First-principles data

r²SCAN+SOC run on gallium(III) nitride (GaN), CB electrons finished: thermopower at 900 K for a doping level of 1e+18 cm⁻³ = -425 uV/K, thermopower at 900 K for a doping level of 1e+19 cm⁻³ = -234 uV/K, thermopower at 900 K for a doping level of 1e+20 cm⁻³ = -85 uV/K
r²SCAN+SOC run on CaC2O2N2 [R3c], holes finished: thermopower at 900 K for a doping level of 1e+18 cm⁻³ = 810 uV/K, thermopower at 900 K for a doping level of 1e+19 cm⁻³ = 611 uV/K, thermopower at 900 K for a doping level of 1e+20 cm⁻³ = 412 uV/K, thermopower at 900 K for a doping level of 1e+21 cm⁻³ = 210 uV/K
r²SCAN+SOC run on Ba2Bi2O2Se3 [No. 12], mobile holes (h⁺) (remark: The undoped crystal's own electrons and holes change the coefficient by 10 μV/K or more up to 10¹⁸ per cm³ at 900 K, and the second set's often at heavier doping and lower temperature too. Those values hang on the gap, and on giving electrons and holes the same relaxation time. r2SCAN usually makes a gap too narrow. HSE06 gives these bands a gap of 1.42 eV) finished: thermopower at 900 K for a doping level of 1e+18 cm⁻³ = 648 uV/K, thermopower at 900 K for a doping level of 1e+19 cm⁻³ = 468 uV/K, thermopower at 900 K for a doping level of 1e+20 cm⁻³ = 275 uV/K, thermopower at 900 K for a doping level of 1e+21 cm⁻³ = 105 uV/K
r²SCAN+SOC run on ScCuSi [No. 62], mobile holes (h⁺) (remark: The undoped crystal's own electrons and holes change the coefficient by 10 μV/K or more up to 10²¹ per cm³ at 300 K, up to 10²¹ at 600 K and up to 10²¹ at 900 K, and the second set's often at heavier doping and lower temperature too. Those values hang on the overlap, and on giving electrons and holes the same relaxation time. r2SCAN can close a real gap. HSE06 gives these bands no gap) finished: thermopower at 900 K for a doping level of 1e+18 cm⁻³ = 5 uV/K, thermopower at 900 K for a doping level of 1e+19 cm⁻³ = 5 uV/K, thermopower at 900 K for a doping level of 1e+20 cm⁻³ = 6 uV/K, thermopower at 900 K for a doping level of 1e+21 cm⁻³ = 17 uV/K
HSE06+SOC run on Mg2SnSiP4 [No. 82], mobile holes (h⁺) finished: thermopower at 900 K for a doping level of 1e+18 cm⁻³ = 764 uV/K, thermopower at 900 K for a doping level of 1e+19 cm⁻³ = 565 uV/K, thermopower at 900 K for a doping level of 1e+20 cm⁻³ = 369 uV/K, thermopower at 900 K for a doping level of 1e+21 cm⁻³ = 184 uV/K
r²SCAN+SOC run on SrMgZnF6 [No. 163], mobile holes (h⁺) (remark: The holes are so heavy that they may hop rather than move in bands, which the calculation assumes) finished: thermopower at 900 K for a doping level of 1e+18 cm⁻³ = 899 uV/K, thermopower at 900 K for a doping level of 1e+19 cm⁻³ = 700 uV/K, thermopower at 900 K for a doping level of 1e+20 cm⁻³ = 502 uV/K, thermopower at 900 K for a doping level of 1e+21 cm⁻³ = 302 uV/K
HSE06+SOC run on weberite-type La3TaO7 [No. 63], CB electrons finished: thermopower at 900 K for a doping level of 1e+18 cm⁻³ = -758 uV/K, thermopower at 900 K for a doping level of 1e+19 cm⁻³ = -560 uV/K, thermopower at 900 K for a doping level of 1e+20 cm⁻³ = -361 uV/K, thermopower at 900 K for a doping level of 1e+21 cm⁻³ = -158 uV/K
r²SCAN+SOC run on InGaTeO6 [P-31c], holes (remark: The holes are so heavy that they may hop rather than move in bands, which the calculation assumes) finished: thermopower at 900 K for a doping level of 1e+18 cm⁻³ = 922 uV/K, thermopower at 900 K for a doping level of 1e+19 cm⁻³ = 724 uV/K, thermopower at 900 K for a doping level of 1e+20 cm⁻³ = 526 uV/K, thermopower at 900 K for a doping level of 1e+21 cm⁻³ = 327 uV/K
r²SCAN+SOC run on ZrNiGe [No. 62], CB electrons (remark: The undoped crystal's own electrons and holes change the coefficient by 10 μV/K or more up to 10²¹ per cm³ at 300 K, up to 10²¹ at 600 K and up to 10²¹ at 900 K, and the second set's often at heavier doping and lower temperature too. Those values hang on the overlap, and on giving electrons and holes the same relaxation time. HSE06 gives these bands no gap) finished: thermopower at 900 K for a doping level of 1e+18 cm⁻³ = -57 uV/K, thermopower at 900 K for a doping level of 1e+19 cm⁻³ = -57 uV/K, thermopower at 900 K for a doping level of 1e+20 cm⁻³ = -60 uV/K, thermopower at 900 K for a doping level of 1e+21 cm⁻³ = -80 uV/K
HSE06+SOC run on SrIr2Ge2 [I4/mmm], electrons finished: thermopower at 900 K for a doping level of 1e+18 cm⁻³ = -2 uV/K, thermopower at 900 K for a doping level of 1e+19 cm⁻³ = -2 uV/K, thermopower at 900 K for a doping level of 1e+20 cm⁻³ = -2 uV/K, thermopower at 900 K for a doping level of 1e+21 cm⁻³ = -2 uV/K
HSE06+SOC run on hexagonal gallium(II) telluride [No. 194], mobile holes (h⁺) finished: thermopower at 900 K for a doping level of 1e+18 cm⁻³ = 401 uV/K, thermopower at 900 K for a doping level of 1e+19 cm⁻³ = 309 uV/K, thermopower at 900 K for a doping level of 1e+20 cm⁻³ = 134 uV/K
r²SCAN+SOC run on MgHgS2 [No. 156], mobile holes (h⁺) (remark: The undoped crystal's own electrons and holes change the coefficient by 10 μV/K or more up to 10¹⁸ per cm³ at 900 K, and the second set's often at heavier doping and lower temperature too. Those values hang on the gap, and on giving electrons and holes the same relaxation time. r2SCAN usually makes a gap too narrow. HSE06 gives these bands a gap of 1.72 eV) finished: thermopower at 900 K for a doping level of 1e+18 cm⁻³ = 709 uV/K, thermopower at 900 K for a doping level of 1e+19 cm⁻³ = 527 uV/K, thermopower at 900 K for a doping level of 1e+20 cm⁻³ = 330 uV/K, thermopower at 900 K for a doping level of 1e+21 cm⁻³ = 141 uV/K